Calculated properties

MgAgSb in I-4c2, (100) surface / DFT (r2SCAN) (remark: may be polar) / surface energy: 0.63 J/m2
Ba2Pt2Al in R-3m, (10-10) surface, 5.0 Å film / hybrid DFT (HSE06) (remark: doubtful: it includes the strain energy of another functional's geometry) / surface energy: 0.74 J/m2
(10-11) hexagonal uranium iridium boride UIr3B2 surface in P6/mmm, hexagonal / DFT (r2SCAN) / surface energy: 1.96 J/m2
SrCu6Si2 in P4/mmm, (113) surface / DFT (r2SCAN) / surface energy: 1.28 J/m2
(110) tetragonal Ca5TeSe4 surface in I4/m, tetragonal, outermost layer half a layer of CaTe, subsurface CaSe / r²SCAN+rVV10 / surface energy: 0.76 J/m2
(111) orthorhombic terbium magnesium aluminum telluride TbMgAlTe4 surface in Pnma, orthorhombic / r²SCAN+rVV10 (remark: may be polar) / surface energy: 0.61 J/m2
AgZn2GaS4 in Pmn21, (120) surface / r²SCAN+rVV10 / surface energy: 0.57 J/m2
(001) tetragonal Al5Pt2Ir7Zr3Ba2 surface in P4mm, tetragonal / DFT (r2SCAN) / surface energy: 0.35 J/m2
(011) orthorhombic intermetallic SrCaCu4 surface in Imm2, orthorhombic / DFT (r2SCAN) / surface energy: 0.63 J/m2
RhF3 in Pm-3m, (100) surface / DFT (r2SCAN) / surface energy: 0.64 J/m2
(110) monoclinic yttrium nickel fluoride Y2NiF8 surface in C2/m, monoclinic, 11.0 Å film / DFT-PBEsol / surface energy: 1.02 J/m2
(103) tetragonal calcium cadmium zinc selenide CaCdZn2Se4 surface in I-42m, tetragonal / r²SCAN+rVV10 / surface energy: 0.55 J/m2